DFT results

r2SCAN + SOC run on Fr4NaCl5 [R-3m] finished: valence spin splitting = 0.00 meV, valence spin splitting coefficient α = 0.00 eV Å, conduction spin splitting = 0.00 meV, conduction spin splitting coefficient α = 0.00 eV Å
r2SCAN + SOC run on Mg2AtBr3 [P-3m1] finished: valence spin splitting = 0.00 meV, valence spin splitting coefficient α = 0.00 eV Å, conduction spin splitting = 0.00 meV, conduction spin splitting coefficient α = 0.00 eV Å
r2SCAN + SOC run on Tl₂BiP₂S₇ [C2/c, monoclinic] finished: valence spin splitting = 0.00 meV, valence spin splitting coefficient α = 0.00 eV Å, conduction spin splitting = 0.00 meV, conduction spin splitting coefficient α = 0.00 eV Å
r2SCAN + SOC run on BaSiSe3 [P21/c] finished: valence spin splitting = 0.00 meV, valence spin splitting coefficient α = 0.00 eV Å, conduction spin splitting = 0.00 meV, conduction spin splitting coefficient α = 0.00 eV Å
r2SCAN + SOC run on Cs₂BaPb₂Se₄ [C2/m, monoclinic] finished: valence spin splitting = 0.00 meV, valence spin splitting coefficient α = 0.00 eV Å, conduction spin splitting = 0.00 meV, conduction spin splitting coefficient α = 0.00 eV Å
r2SCAN + SOC run on C₂H₈NNaO₆P₂ [P1̄, triclinic] finished: valence spin splitting = 0.00 meV, valence spin splitting coefficient α = 0.00 eV Å, conduction spin splitting = 0.00 meV, conduction spin splitting coefficient α = 0.00 eV Å
r2SCAN + SOC run on β-rubidium carbonate finished: valence spin splitting = 0.00 meV, valence spin splitting coefficient α = 0.00 eV Å, conduction spin splitting = 0.00 meV, conduction spin splitting coefficient α = 0.00 eV Å
r2SCAN + SOC run on C12H15NO4 [P-1] finished: valence spin splitting = 0.00 meV, valence spin splitting coefficient α = 0.00 eV Å, conduction spin splitting = 0.00 meV, conduction spin splitting coefficient α = 0.00 eV Å
r2SCAN + SOC run on Rb2LiSrBr5 [Cmc21] finished: valence spin splitting = 0.00 meV, valence spin splitting coefficient α = 0.10 eV Å, conduction spin splitting = 0.00 meV
r2SCAN + SOC run on Cs₃SrCd₂Br₉ [P3̄m1, trigonal] finished: valence spin splitting = 0.00 meV, valence spin splitting coefficient α = 0.00 eV Å, conduction spin splitting = 0.00 meV, conduction spin splitting coefficient α = 0.00 eV Å
r2SCAN + SOC run on C13H11BrO2S [P-1] finished: valence spin splitting = 0.00 meV, valence spin splitting coefficient α = 0.00 eV Å, conduction spin splitting = 0.00 meV, conduction spin splitting coefficient α = 0.00 eV Å
r2SCAN + SOC run on AgBi₅Se₈ [F4̄3m, cubic] finished: valence spin splitting = 37 meV, conduction spin splitting = 0.00 meV
r2SCAN + SOC run on Y₃ONTe₂ [Pnma, orthorhombic] finished: valence spin splitting = 0.00 meV, valence spin splitting coefficient α = 0.00 eV Å, conduction spin splitting = 0.00 meV, conduction spin splitting coefficient α = 0.00 eV Å